{"formula": "half-Heusler LiGaSi", "xc": "r²SCAN+rVV10", "unit cell volume [Å³]": 199.6, "number of atoms in the cell": 12}
{"formula": "CsLiMoO4", "sg": "No. 9", "xc": "r²SCANh", "unit cell volume [Å³]": 567.6, "number of formula units Z": 4, "volume per atom [Å³]": 20.27}
{"formula": "Ba3SrTaNbO9", "sg": "P3m1", "xc": "DFT (PBEsol)", "unit cell volume (Z = 1) [Å³]": 231.9}
{"formula": "PbZnS2O8", "sg": "No. 147", "xc": "DFT (PBEsol)", "unit cell volume [Å³]": 150.1, "number of formula units Z": 1}
{"formula": "OsCoSb4", "sg": "No. 10", "xc": "PET-OMat-S (machine-learned potential)", "unit cell volume [Å³]": 127.8, "number of atoms in the cell": 6, "volume per atom [Å³]": 21.30}
{"formula": "LiMnAs", "sg": "No. 131", "xc": "r2SCAN meta-GGA", "unit cell volume [Å³]": 106.7, "number of formula units Z": 2}
{"formula": "SnPb3O8", "sg": "No. 6", "xc": "DFT (PBEsol)", "unit cell volume [Å³]": 155.7, "number of formula units Z": 1}
{"formula": "HfTiMoPd", "sg": "No. 99", "xc": "GAM", "unit cell volume [Å³]": 69.14, "number of formula units Z": 1}